Simulation summary

With r2SCAN, we obtain for GdBiO₃ (Cm, no. 8) a total magnetic moment of 0.00 μB per formula unit. With r2SCAN, we obtain for potassium ferrite (R3, no. 146) a magnetic moment of 0.00 μB per formula unit. Calculations on silver bismuth telluride (R-3m, no. 166) with rev-vdW-DF2 yield a net magnetic moment of 0.00 μB per formula unit. With r2SCAN, we obtain for Hg2CdI6 (I-42m) a magnetic moment per formula unit of 0.00 μB. With r2SCANh, we obtain for Ca₈Ti₈Te₇SeO₄₈ (P312, no. 149) a magnetic moment of 0.00 μB per formula unit. With r2SCAN, we obtain for FeCo₅ (P-3m1, no. 164) a magnetic moment of 12.07 μB per formula unit. Calculations on CuMnPO₅ (P-1, no. 2) with r2SCAN (remark: another spin order may be lower) yield a magnetic moment per formula unit of 1.00 μB. With r2SCAN, we obtain for Au₂In₄Bi (R-3m, no. 166) a total spin moment of 0.00 μB per formula unit. With r2SCAN+U, we obtain for PbMn₂Ti₃O₁₂ (P-42₁m, no. 113) a magnetic moment per formula unit of 0.00 μB. Calculations on Ca₂NiN₂ (I4/mmm, no. 139) with r2SCAN yield a total spin moment of 0.00 μB per formula unit. With r2SCAN+rVV10, we obtain for Bi2GeS4 (R-3m) a net magnetic moment of 0.00 μB/formula unit. With r2SCAN+rVV10, we obtain for Ca₂ThHfAs₄ (P2/m, no. 10) a magnetic moment per formula unit of 0.00 μB. Calculations on MnIn2Cl2F2 (C2/m) with r2SCAN+U+rVV10 yield a total magnetic moment per formula unit of 0.00 μB. With r2SCAN+rVV10, we obtain for RbSnGeSiP₃ (Cmc2₁, no. 36) a net magnetic moment of 0.00 μB/formula unit. Calculations on Ca2AlO3Cl (P4/nmm) with r2SCAN yield a magnetic moment per formula unit of 0.00 μB. Calculations on Cu₃In (P6₃/mmc, no. 194) with LDA yield a magnetic moment of 0.00 μB per formula unit. Calculations on CuFe₁₁O₁₇ (Cm, no. 8) with PBE+U (remark: another spin order may be lower) yield a total spin moment of 14.99 μB per formula unit. Calculations on CoNiO₂ (R-3m, no. 166) with PBEsol yield a total spin moment of 1.0 μB/formula unit. With r2SCAN, we obtain for Ga₄Se₅S (P1, no. 1) a total spin moment per formula unit of 0.00 μB. With r2SCAN, we obtain for Sr3Sc3Sb4 (P2/m) a total spin moment per formula unit of 0.26 μB. Calculations on VSn₂S₃Te₂Se (Cm, no. 8) with rev-vdW-DF2 (remark: another spin order may be lower) yield a magnetic moment of 0.95 μB per formula unit. With r2SCAN+rVV10, we obtain for Cs₂Hg₃Se₄ (Ibam, no. 72) a magnetic moment of 0.00 μB per formula unit. Calculations on Y2Ge2O7 (P21/c) with r2SCAN yield a magnetic moment of 0.00 μB per formula unit. Calculations on DyTcFe (Imma) with r2SCAN (remark: 4f moments left out) yield a total spin moment of 0.00 μB/formula unit.